DFT results

r2SCAN predicts that BaCrCoP2 in I-4m2 has a unit cell volume of 192.8 Å³ and a number of formula units Z of 2.
PET-OMAD-S (machine-learned potential) predicts that Mo2Ru in I4/mmm, #139 has a unit cell volume of 89.14 Å³ and a number of atoms in the cell of 6.
r2SCAN gives Hf6Al3C2N in C2/m a unit cell volume (Z = 2) of 388.9 Å³.
vdW-DF predicts that Ni4MgGe in P-6m2, #187 has a unit cell volume (Z = 1) of 76.93 Å³.